Sr6CaZr(BO3)6 in R-3, Ho on Ca's site
functional: r2SCAN with HSE06 band edges
remark: further charges may be stable
unpaired electrons outside 4f shells (charge +1): 0.00
unpaired electrons outside 4f shells (charge 0): 1